{"compound": "ScInAl2N4", "space_group": "P4/mmm", "method": "PET-MAD-S 1.6 (machine-learned potential)", "volume of the conventional unit cell [Å³]": 82.49, "number of atoms in the cell": 8}
{"compound": "Ti2SiGe3", "space_group": "Pm", "method": "SG4", "volume of the conventional unit cell (6 atoms) [Å³]": 91.11}
{"compound": "W3Si4", "space_group": "I4/mmm", "method": "r²SCAN", "volume of the conventional unit cell (Z = 2) [Å³]": 192.2}
{"compound": "GeWO5", "space_group": "Amm2", "method": "PET-OMAD-S (machine-learned potential)", "volume of the conventional unit cell [Å³]": 173.9, "number of atoms in the cell": 14, "volume per atom [Å³]": 12.42}
{"compound": "KAlSi2O6", "space_group": "I4_1, #80", "method": "r²SCAN0", "volume of the conventional unit cell (Z = 16) [Å³]": 2307, "volume per atom [Å³]": 14.42}
{"compound": "MgBeTe2", "space_group": "I-42d, #122", "method": "r²SCAN", "volume of the conventional unit cell (Z = 4) [Å³]": 444.0}
{"compound": "CsRb5Au2Br4", "space_group": "C2/m, #12", "method": "GGA-PBEsol", "volume of the conventional unit cell [Å³]": 990.5, "number of formula units Z": 2}
{"compound": "CdTiPAs", "space_group": "R3m, #160", "method": "GGA-PBEsol", "volume of the conventional unit cell (hexagonal axes, Z = 3) [Å³]": 288.8}